Q: What does r2SCAN+rVV10 give for ZrGeF6 (P2/c)?
A: The electron mass (at 11° from c) is 2.9 m_e, the electron mass (at 11° from the normal to the bc plane) is 12 m_e and the electron mass (along b) is 48 m_e.

Task: estimate the r2SCAN result for monoclinic K₂HgCdF₆ (P2₁/c, #14).
Answer: electron mass (along b) 0.53 m_e, electron mass (at 4° from the normal to the ab plane) 0.54 m_e and electron mass (at 4° from a) 0.55 m_e

Task: estimate the r2SCAN+U result for orthorhombic BaCr₁₀O₁₅ (Cmce, #64).
Answer: electron mass (along b) 6.5 m_e, electron mass (along a) 11 m_e and electron mass (along c) 12 m_e

Task: estimate the r2SCAN result for Li4Sm3HoSe8 (R-3m).
Answer: electron mass (in the ab plane) 0.49 m_e and electron mass (along c) 0.61 m_e